Computed values

Q: What does HSE06 give for trigonal Al2 As3 Ga2 P1 (P3m1)?
A: The volume of the unit cell (8 atoms) is 178.4 Å³.

Task: estimate the r2SCAN+U result for pyrochlore Mn₂Sc₂O₇.
Answer: volume of the unit cell (Z = 8) 881.8 Å³

Task: estimate the vdW-DF-C09 result for tetragonal PtPdNi₂Si₂ (platinum palladium nickel silicide) (P4mm).
Answer: volume of the unit cell (Z = 1) 76.02 Å³ and volume per atom 12.67 Å³

Task: estimate the r2SCAN+rVV10 result for triclinic ZrTa₂O₇ (zirconium tantalum oxide) (P1̄).
Answer: volume of the unit cell (Z = 2) 243.4 Å³

Task: estimate the r2SCAN+D3(BJ)-ATM result for tetragonal MgY₂ZrN₄ (magnesium yttrium zirconium nitride) (I4̄2m).
Answer: volume of the unit cell 258.9 Å³, number of formula units Z 2 and volume per atom 16.18 Å³

Task: estimate the r2SCAN+rVV10 result for K2Ba4SbAsO2 (Cmcm).
Answer: volume of the unit cell 1170 Å³ and number of formula units Z 4

Task: estimate the PBE result for Sn4Ge3C3 (Imm2).
Answer: volume of the unit cell 418.3 Å³ and number of atoms in the cell 20

Q: What does PBEsol give for orthorhombic ordered Ga₀.₆Al₀.₄P (Imm2)?
A: The volume of the unit cell is 405.2 Å³, the number of atoms in the cell is 20 and the volume per atom is 20.26 Å³.